Calculated properties

compound, symmetry, case, theory, AMSET p-type PF_best/PF_worst at 300 K and the optimal doping for the best axis, peak p-type ZT at 300 K with an assumed lattice thermal conductivity, valence-band deformation potential [eV], ε∞ used in AMSET
orthorhombic Si₃As₂S₃, "Imm2, #44", "temperature: 300, carriers: holes, doping: 19", DFT-r2SCAN, 10.3, 0.29, 3.3, 7.4